Task: estimate the DFT-PBEsol result for TaNbTiN3 [P-6].
Answer: cell volume V (Z = 1) 65.17 Å³

Q: What does DFT-PBEsol give for ZrSiC2 [P63mc]?
A: The conventional cell volume (Z = 2) is 104.8 Å³ and the volume per atom is 13.10 Å³.

Task: estimate the DFT-PBE result for EuMnO2 (europium manganese oxide) [R-3m] (remark: not the ground state).
Answer: volume of the unit cell (hexagonal axes, Z = 3) 162.8 Å³

Q: What does DFT (r2SCAN) give for Hf3Nb3Mo3C8 (hafnium niobium molybdenum carbide) [P31m]?
A: The volume of the conventional unit cell is 201.3 Å³ and the number of atoms in the cell is 17.

Q: What does DFT-PBEsol give for HfZrV2N4 [Cmmm] (remark: not the ground state)?
A: The unit-cell volume is 164.5 Å³, the number of formula units Z is 2 and the volume per atom is 10.28 Å³.

Q: What does r2SCAN+rVV10 give for Bi2O2(TeO3) [Aem2]?
A: The volume of the unit cell is 1043 Å³, the number of formula units Z is 8 and the volume per atom is 16.30 Å³.

Q: What does DFT-PBEsol give for RhCoHgAl [F-43m]?
A: The unit cell volume is 227.3 Å³ and the number of atoms in the cell is 16.

Q: What does hybrid DFT (HSE06) give for HgW3O9 (mercury tungsten oxide) [P6_3cm]?
A: The unit cell volume (Z = 2) is 365.3 Å³.

Q: What does r2SCAN+rVV10 give for SrGeOSe2 [P2_12_12_1]?
A: The unit-cell volume (Z = 4) is 481.1 Å³.

Q: What does DFT (r2SCAN) give for WMn4 [I4/m]?
A: The unit cell volume is 122.0 Å³ and the number of formula units Z is 2.

Q: What does DFT-PBEsol give for ZrWCrC (zirconium tungsten chromium carbide) [P-6m2]?
A: The unit cell volume (Z = 2) is 107.0 Å³.

Task: estimate the HSE06+D3(BJ) result for 1T-titanium ditelluride.
Answer: unit cell volume (Z = 1) 73.48 Å³

Task: estimate the DFT-PBEsol result for TiWC2 [R-3m].
Answer: unit cell volume (hexagonal axes, 24 atoms) 243.4 Å³

Q: What does r2SCAN+D4 give for magnesium sulphide (MgS) [F-43m]?
A: The unit-cell volume is 179.7 Å³ and the number of atoms in the cell is 8.

Q: What does r2SCAN0 give for tetragonal zinc difluoride?
A: The unit cell volume is 68.04 Å³, the number of formula units Z is 2 and the volume per atom is 11.34 Å³.

Q: What does optB86b-vdW give for alpha-Sr3(PO4)2 [R-3m]?
A: The unit cell volume (hexagonal axes, Z = 3) is 498.8 Å³.